First-principles data

We ran LDA on Al substituting for Si in Cu2MnSiS4 (space group I-42m) (1 in 5) and found that its total magnetization of the cell is 24 μB and its largest atomic spin magnetic moment is 4.572 μB.
We ran PBEsol+SOC on a copper-for-magnesium substitution in Mg2SrF6 (space group P-31m) (1 of 6 replaced) and found that its total magnetization of the cell is 0.996 μB, its largest atomic spin magnetic moment is 0.723 μB and its max. abs. orbital moment on a single atom is 0.060 μB.
When Ag substituting for Sr in rock-salt SrO (space group Fm-3m) (1 in 16) is calculated with vdW-DF2 (remark: doubtful), the total magnetization of the cell is 0.998 μB and the largest atomic spin magnetic moment is 0.172 μB.
We ran r²SCAN-L on an arsenic-for-oxygen substitution (site 3 of 3) in ZrSi2O6 (space group C2/c) (1 of 24 replaced) and found that its total magnetization of the cell is 1 μB and its largest atomic spin magnetic moment is 0.394 μB.
When a neutral scandium monovacancy in scandium monosilicate (space group I41/amd) (32 atoms per supercell) is calculated with PBEsol, the total magnetization of the cell is 2.999 μB and the largest atomic spin magnetic moment is 0.357 μB.
When C substituting for N (1-fold site) in LiN3 (space group R-3m) (1 in 24) is calculated with PBEsol, the total magnetization of the cell is 0.999 μB and the largest atomic spin magnetic moment is 0.347 μB.
When a calcium-for-chromium substitution in hexagonal chromium disilicide (1 of 9 replaced) is calculated with mBJ (remark: doubtful), the total magnetization of the cell is 0.371 μB and the largest atomic spin magnetic moment is 0.095 μB.
We ran OFR2 on a vanadium-for-germanium substitution in wurtzite-derived magnesium germanium nitride (1 of 8 replaced) and found that its total magnetization of the cell is 1 μB and its largest atomic spin magnetic moment is 0.894 μB.